HISS predicts that C2 Hf3 S2 Zr1 in P3m1 has a D(E) averaged from about 0.2 eV below to about 0.2 eV above EF of 0.159 states/eV per atom.
Boltzmann equation in r²SCAN gives KNiF5 in P212121 (temperature: 300) a r²SCAN-calculated mean κph at 300 K of 0.87 W m⁻¹ K⁻¹, a worst-direction phonon thermal conductivity kph at 300 K (Boltzmann transport, r2SCAN) of 0.70 W m⁻¹ K⁻¹, a lattice thermal conductivity anisotropy ratio κ_max/κ_min at 300 K (BTE, r2SCAN) of 1.70, a r2SCAN Boltzmann-equation mean phonon linewidth relative to frequency at 300 K of 3.80 % and a fractional contribution of intermode tunnelling to κph at T = 300 K from the phonon Boltzmann equation in r2SCAN of 27.00 %.
DFT-r2SCAN predicts that L21 Ru₂MnGa has a Ru RMS displacement per axis at 0 K of 0.032 Å, a Mn RMS displacement per axis at 0 K of 0.037 Å and a Ga RMS displacement per axis at 0 K of 0.037 Å.
DFT-r2SCAN gives Ni1 Sr1 Zn11 in C2/m an enthalpy of formation of -0.2 eV/atom.
DFT-r2SCAN predicts that Sr5In in C2/m has a d(log moment)/d(log volume) of -0.03 and a bulk modulus B of 14.5 GPa.
PET-OMAD-S (machine-learned potential) gives RbSrCl2Br in P4/mbm a volume of 34 Å^3/atom.
DFT-r2SCAN predicts that the B2 Co3 Zr1 (0001) surface in P6/mmm (ZrB₂-terminated, with 3 Co beneath) has a WF of 3.2 eV.
BEEF-vdW predicts that NiAs-type AlAs in P6₃/mmc (+1% uniaxial strain along [0001]) has a D(E) averaged from about 0.2 eV below to about 0.2 eV above EF of 0.218 states/eV per atom, an average Fermi velocity of 6.463 10⁵ m/s, a strain energy of 0.621 meV per atom and an axial stress under uniaxial loading (tensile positive) of 0.886 GPa.
DFT-r2SCAN gives Ga on Si's site next to P on Si's site in α-quartz SiO2 in P3221 a binding energy of the complex (positive = bound) for (Ga_Si-P_Si)• formed from Ga_Si× + P_Si• of 0.58 eV and a binding energy of the complex (positive = bound) for (Ga_Si-P_Si)× formed from Ga_Si′ + P_Si• of 1.41 eV.
vdW-DF-cx gives Ag4CaAs2 in R-3m (on the lattice of Ag4CaSb2) a D(E) averaged from about 0.2 eV below to about 0.2 eV above EF of 0.103 states/eV per atom.
r²SCAN+rVV10 predicts that Ge1 S4 Sr2 in Pnma has an E_above_hull of 52 meV per atom, a cohesive energy per atom of 4.50 eV/atom and a ρ of 3.60 g cm⁻³. In the lab, Ge1 S4 Sr2 (monoclinic, P21/m) shows a density of 3.51 g/cm³.
DFT-r2SCAN gives Ba1 Rh5 Si3 in Cmcm an unscreened intraband plasma energy of 2.74 eV, a lowest unscreened intraband plasma energy over electric-field directions of 2.24 eV, a lowest plasmon energy of 14.41 eV, a −Re(ε)/Im(ε) at a wavelength of 633 nm of 0.08, an opaque-surface solar absorptance α_sol of 40 % and a fraction of daylight transmitted by a 10-nm-thick film of 25 %.
r²SCAN+U+rVV10 shifted to the HSE06 gap gives Cl7 Fe2 K2 in C2/m a n∞ of 2.02, an optical permittivity ε_opt of 4.07, a birefringence in the long-wavelength limit of 0.915, an optical anisotropy Δn (589 nm) of 1.734 and a lowest photon energy with direct absorption coefficient α_dir ≥ 1 μm⁻¹ of 1.29 eV.
r²SCAN+rVV10 gives an Ag(111) coating on Ta₂C(011̄1) a reversible work per unit area to separate the interface into two free surfaces of 2.37 J m⁻², a min(W_sep, 2γ_metal) of 2.37 J m⁻², a contact angle of 24 degrees and an equilibrium interfacial distance d0 of 2.30 Å.
DFT-HSE06 gives Hg2 Mg1 Te6 Zn3 in P3m1 (-3.6% uniaxial strain along [0001], other dimensions held) a wavenumber of the lowest-lying optical phonon at the Brillouin zone centre (negative if imaginary) of 16.38 cm^-1.
DFT-r2SCAN gives Au2 B1 Ga1 S4 in I4̄ (remark: without LO-TO splitting) a highest-frequency Γ mode without LO–TO splitting of 587 cm^-1.